Within r²SCAN, Cu2BiLiO4 (space group P4/nmm, no. 129) is found to have a first-neighbor distance r(Cu–O) of 1.94 Å, a first-neighbor distance r(Li–O) of 1.97 Å and a first-neighbor distance r(Bi–O) of 2.17 Å.
a GaInO3 II(10-10) slab was studied in r²SCAN, where its surface ionization potential equals 6.2 eV.
AlKAs2O7 (space group P-1, no. 2) was studied in r²SCAN, where its rms atomic displacement of potassium per Cartesian direction at 298 K equals 0.197 Å, its rms atomic displacement of aluminum per Cartesian direction at 298 K equals 0.071 Å, its rms atomic displacement of arsenic per Cartesian direction at 298 K equals 0.069 Å and its rms atomic displacement of oxygen per Cartesian direction at 298 K equals 0.094 Å.
Within isotropic Eliashberg theory in r²SCAN, Tb3P2S (space group Immm, no. 71) is found to have a superconducting critical temperature Tc (isotropic Migdal–Eliashberg, r2SCAN, with any spin–orbit coupling correction) of 0.0 K.
Cr4OF11 (space group P1) was studied in r²SCAN+U, where its formation energy per atom equals -2.9 eV atom⁻¹.
NiTi2C (space group Cmcm, no. 63) was studied in r²SCAN, where its bulk resistivity times mean free path along the axis where the product is largest equals 64.6 ×10⁻¹⁶ Ω m².
Within r²SCAN+rVV10, LaCa2N2 (space group R-3m, no. 166) is found to have a K0 of 50 GPa.
Within r²SCAN, GeB4O7 (space group Pmn21, no. 31) is found to have a distance to the convex hull of 33 meV per atom, an E_coh of 6.36 eV atom⁻¹ and a theoretical density of 3.81 g/cm3.
Within optPBE-vdW, PbO2 (space group I41/amd, no. 141) (+3% biaxial strain parallel to (100)) is found to have a density of states within about 0.2 eV of the Fermi energy of 0.772 states/eV per atom, a total energy per atom referenced to zero strain of 13.36 meV per atom and an average of the two in-plane principal stresses (tension taken as positive) of 4.095 GPa.
Within GGA-PBEsol, Co2Gd2Mg3 (space group C2/m, no. 12) is found to have a magnetization M of 2.0 Bohr magnetons per atom.
Within r²SCAN shifted to the HSE06 gap, Sc3TlCs2F12 (space group R-3m, no. 166) is found to have a direct absorption edge (α = 1 μm⁻¹) of 6.82 eV, a computed optical absorption onset relative to Eg of 0.27 eV, a direct absorption edge (α = 10 μm⁻¹) of 6.90 eV, an α_dir(589 nm) of 0.00 per μm and an ideal solar conversion efficiency of a 0.5 micron thick PV cell without phonon-assisted absorption of 0.0 %.
SnCd2SiN4 (space group I-4, no. 82) was studied in PET-OMAD-S (machine-learned potential), where its G_VRH equals 60.56 GPa, its Young's modulus (Voigt–Reuss–Hill average) equals 159.9 GPa, its single-crystal elastic constant C11 equals 209.1 GPa, its single-crystal elastic constant C12 equals 118.7 GPa, its single-crystal elastic constant C13 equals 125.1 GPa and its single-crystal elastic constant C33 equals 178.1 GPa.
Within r²SCAN+rVV10, Sc2CdSe4 (space group Fd-3m, no. 227) is found to have an electric field gradient (EFG) Vzz at cadmium nuclei of 0.00 ×10²¹ V/m², an electric field gradient (EFG) Vzz at scandium nuclei of 0.03 ×10²¹ V/m², a scandium electric field gradient (EFG) asymmetry parameter of 0.00, an unsigned quadrupole coupling constant (QCC) of Sc of 0.159 MHz, a highest Sc NQR frequency of 0.034 MHz and an electric field gradient (EFG) Vzz at selenium nuclei of 10.2 ×10²¹ V/m².
Cu-site Ho in chalcopyrite CuBS2 was studied in r²SCAN with HSE06 band edges (remark: further charges may be stable), where its zero-phonon energy for hole capture at a centre of charge 0 equals 1.79 eV, its relaxation energy for hole capture in charge state 0 equals 0.12 eV, its mean phonon energy Eph for capture of a hole by the 0 charge state equals 57 meV, its classical activation barrier to radiationless hole capture at a centre of charge 0 equals 5.80 eV, its free-to-bound emission peak (radiative hole capture, initial q = 0) equals 1.67 eV and its free-to-bound emission linewidth at room temperature (hole capture in charge state 0) equals 0.22 eV.
Within r²SCAN, Cr2ZnBaO8 (space group R-3, no. 148) is found to have a u_rms,∥c(Ba, 298 K) of 0.116 Å, a 298 K rms displacement ⟨u_⊥c²⟩^(1/2) of barium atoms of 0.101 Å, a u_rms,∥c(Zn, 298 K) of 0.103 Å, a 298 K rms displacement ⟨u_⊥c²⟩^(1/2) of zinc atoms of 0.091 Å, a u_rms,∥c(Cr, 298 K) of 0.088 Å and a 298 K rms displacement ⟨u_⊥c²⟩^(1/2) of chromium atoms of 0.080 Å.
SnZnAg2S4 (space group I-42m, no. 121) was studied in ensemble Monte Carlo (on r²SCAN's valleys corrected by HSE06), where its percentage fall in electron velocity from its maximum on doubling the field equals 24 %, its peak electron drift velocity equals 1.69 10⁷ cm/s, its E-field to attain 90% of max. electron velocity equals 30 kV/cm, its electron mobility parallel to the electric field (Monte Carlo) equals 770 cm2/V·s, its field E_peak of maximum electron drift velocity equals 43 kV/cm and its ensemble-averaged electron energy at a field strength of 100 kV/cm equals 0.523 eV.
Within r²SCAN, ScGd3O6 (space group Cmc21, no. 36) is found to have a minimum optical phonon frequency at q = 0 of 75 1/cm.
FeHo7I12 (space group R-3, no. 148) was studied in r²SCAN+rVV10, where its VB effective density of states at room temperature equals 8.5e+19 per cm³, its energy offset ΔE to the next same-spin valence band equals 0.05 eV and its splitting between the highest spin-up and highest spin-down valence states equals 0.12 eV.
Within r²SCAN+rVV10, AuTlCl2F2 (space group C2/c, no. 15) is found to have a distance to the convex hull of 92 meV per atom, an E_coh of 2.92 eV atom⁻¹, a theoretical density of 6.30 g/cm3 and a DFT+SOC formation energy of -1.143 eV atom⁻¹.
PtPdCa2 (space group P4/mmm, no. 123) was studied in r²SCAN, where its formation energy per atom equals -0.8 eV atom⁻¹.
NbCu2SmSr2O8 (space group I4/mcm, no. 140) was studied in r²SCAN (remark: has imaginary modes), where its lowest phonon frequency ω_min (imaginary shown as negative) equals -88 1/cm and its phonon cut-off frequency ν_max equals 855 1/cm.
Within r²SCAN, Zn3Co (space group P63/mmc, no. 194) is found to have a magnetization M of 0.0 Bohr magnetons per atom.
Within PET-OMat-S (machine-learned potential), Ir4CrV3Mn8 (space group Pm-3m, no. 221) is found to have a mean atomic volume of 13 Å3/atom.
Mo2TlO2Cl7 (space group P-1, no. 2) was studied in r²SCAN+U+rVV10, where its single-crystal elastic constant C11 equals 29.4 GPa, its single-crystal elastic constant C12 equals 8.2 GPa, its single-crystal elastic constant C13 equals 14.4 GPa, its single-crystal elastic constant C22 equals 35.8 GPa, its single-crystal elastic constant C23 equals 14.3 GPa and its single-crystal elastic constant C33 equals 28.9 GPa.